Compound	System	Theory	(2+/0) thermodynamic transition level above the valence band edge [eV]	(2+/0) thermodynamic transition level below the conduction band edge [eV]
rutile (titanium(IV) oxide)	Si atom occupying a Ti lattice site (Si_Ti)	HSE06	0.60	2.81